Calculations on CaMnCoGe2 (I-4m2) with GGA-PBEsol yield a resistivity at 300 K (a) of 30 μΩ cm and a resistivity at 300 K (c) of 23 μΩ cm.
Calculations on BaMgSe2O6 (R-3) with GGA-PBEsol yield an elastic constant C13 of 28.11 GPa, an elastic constant C33 of 77.41 GPa, an elastic constant C44 of 14.12 GPa, a Poisson's ratio (Hill average) of 0.312, a longitudinal speed of sound in a polycrystal of 4.539 km/s and a transverse speed of sound in a polycrystal of 2.370 km/s.
Calculations on Ti6O(0001) [P-31c] on a CuBS2(103) [I-42d] substrate with r²SCAN+rVV10 (remark: this method failed a lab check: work of separation) yield a work of separation of 3.10 J/m².
With r²SCAN with HSE06 band edges, we obtain for an O_i center in NdGa3(BO3)4 (R32) (in the growth that favours it most) (remark: further charges may be stable) a formation energy with Fermi level at valence band top (charge 0) of 3.25 eV, a formation energy with Fermi level at valence band top (charge -1) of 5.53 eV and a formation energy with Fermi level at valence band top (charge -2) of 8.77 eV.
With r²SCAN+rVV10 and r²SCAN, we obtain for BiGaTe (Pm) (remark: signs depend on the cell's orientation) a piezoelectric stress coefficient (e31) of 0.06 C/m², a piezoelectric stress coefficient (e32) of -0.03 C/m², a piezoelectric stress coefficient (e33) of 0.29 C/m² and a piezoelectric stress coefficient (e35) of 0.01 C/m².
Calculations on delafossite CuInO2 (R-3m) with revTPSS yield a formation energy of -1.1 eV per atom.
With r²SCAN+rVV10 with HSE06 band edges, we obtain for a P_As center in In2AsP (I-42d) (in the growth that favours it most) a formation energy with Fermi level at valence band top (charge 0) of 0.04 eV.
With r²SCAN+rVV10 with HSE06 band edges, we obtain for a Te_Cd center in Cd4Te3S (Pmn2_1) (site 2a at 0 0.83 0.46) a transition level above valence band (+2/+1) of 0.14 eV, a transition level below conduction band (+2/+1) of 1.50 eV, a transition level above valence band (+1/0) of 0.60 eV, a transition level below conduction band (+1/0) of 1.04 eV, a transition level above valence band (0/-1) of 1.44 eV and a transition level below conduction band (0/-1) of 0.20 eV.